Calculated properties

| Formula | Symmetry | Theory | Result |
|---|---|---|---|
| LaPt4ZnAl2 | R-3m | r2SCAN meta-GGA | interband imaginary permittivity ε″ at 0.5 eV 37; interband imaginary permittivity ε″ at 0.75 eV 42; interband imaginary permittivity ε″ at 1 eV 47; interband imaginary permittivity ε″ at 1.25 eV 33; interband imaginary permittivity ε″ at 1.5 eV 33; interband imaginary permittivity ε″ at 2 eV 21 |
| Sc5ZrPt4 | P4/mmm | r2SCAN meta-GGA | interband imaginary permittivity ε″ at 0.5 eV 85; interband imaginary permittivity ε″ at 0.75 eV 41; interband imaginary permittivity ε″ at 1 eV 37; interband imaginary permittivity ε″ at 1.25 eV 23; interband imaginary permittivity ε″ at 1.5 eV 16; interband imaginary permittivity ε″ at 2 eV 10 |
| Cs3Pb4Cl12 | Im-3 | r2SCAN+rVV10 | interband imaginary permittivity ε″ at 3 eV 0.54; interband imaginary permittivity ε″ at 5 eV 3.2 |
| Zr2S3 | R-3 | r2SCAN meta-GGA | interband imaginary permittivity ε″ at 3 eV 5.8; interband imaginary permittivity ε″ at 5 eV 6.4 |
| NaSrB12 | Fm-3m | r2SCAN meta-GGA | interband imaginary permittivity ε″ at 0.5 eV 17; interband imaginary permittivity ε″ at 0.75 eV 7.6; interband imaginary permittivity ε″ at 1 eV 2.7; interband imaginary permittivity ε″ at 1.25 eV 1.4; interband imaginary permittivity ε″ at 1.5 eV 0.72; interband imaginary permittivity ε″ at 2 eV 0.23 |
| Mg2Ni21P6 | Fm-3m | r2SCAN meta-GGA | interband imaginary permittivity ε″ at 3 eV 13; interband imaginary permittivity ε″ at 5 eV 6.7 |
| RhPd2Cu | P4/mmm | r2SCAN meta-GGA | interband imaginary permittivity ε″ at 0.5 eV 83; interband imaginary permittivity ε″ at 0.75 eV 76; interband imaginary permittivity ε″ at 1 eV 59; interband imaginary permittivity ε″ at 1.25 eV 44; interband imaginary permittivity ε″ at 1.5 eV 34; interband imaginary permittivity ε″ at 2 eV 22 |
| Eu2Si | Pnma | r2SCAN meta-GGA | interband imaginary permittivity ε″ at 3 eV 11; interband imaginary permittivity ε″ at 5 eV 6.2 |
| Sr2ScRh4Sn3 | P-4m2 | r2SCAN meta-GGA | interband imaginary permittivity ε″ at 0.5 eV 62; interband imaginary permittivity ε″ at 0.75 eV 37; interband imaginary permittivity ε″ at 1 eV 27; interband imaginary permittivity ε″ at 1.25 eV 26; interband imaginary permittivity ε″ at 1.5 eV 20; interband imaginary permittivity ε″ at 2 eV 14 |
| Pt2RhIn | P4/mmm | r2SCAN meta-GGA | interband imaginary permittivity ε″ at 0.5 eV 31; interband imaginary permittivity ε″ at 0.75 eV 37; interband imaginary permittivity ε″ at 1 eV 37; interband imaginary permittivity ε″ at 1.25 eV 34; interband imaginary permittivity ε″ at 1.5 eV 28; interband imaginary permittivity ε″ at 2 eV 25 |
| HfPtGe | Pnma | r2SCAN meta-GGA | interband imaginary permittivity ε″ at 0.5 eV 27; interband imaginary permittivity ε″ at 0.75 eV 19; interband imaginary permittivity ε″ at 1 eV 19; interband imaginary permittivity ε″ at 1.25 eV 25; interband imaginary permittivity ε″ at 1.5 eV 30; interband imaginary permittivity ε″ at 2 eV 22 |
| BaCa5Mg6 | Cmmm | r2SCAN meta-GGA | interband imaginary permittivity ε″ at 3 eV 5.7; interband imaginary permittivity ε″ at 5 eV 2.3 |